{"compound": "tetragonal CuRh₄Zn₃", "space_group": "I4/mmm, #139", "method": "DFT (r2SCAN)", "interband ε_2 at 3 eV": 12, "interband ε_2 at 5 eV": 5.0}
{"compound": "tetragonal Ag₂MgSiTe₄", "space_group": "I4̄2m, #121", "system": "conduction-band electrons", "method": "HSE06 + spin-orbit coupling", "thermoelectric power (TEP) at 900 K with doping of 1e+18 per cubic centimetre [uV/K]": -561, "thermoelectric power (TEP) at 900 K with doping of 1e+19 per cubic centimetre [uV/K]": -370, "thermoelectric power (TEP) at 900 K with doping of 1e+20 per cubic centimetre [uV/K]": -208, "thermoelectric power (TEP) at 900 K with doping of 1e+21 per cubic centimetre [uV/K]": -91}
{"compound": "rhombohedral B₂CaNbO₆", "space_group": "R3̄, #148", "method": "DFT (r2SCAN)", "bulk elastic modulus [GPa]": 126}
{"compound": "cubic CMgTi₃", "space_group": "Pm3̄m, #221", "system": "on the lattice of Ti3AlC", "method": "LAK", "electronic density of states near the Fermi level (within about 0.2 eV) [states/eV per atom]": 0.508}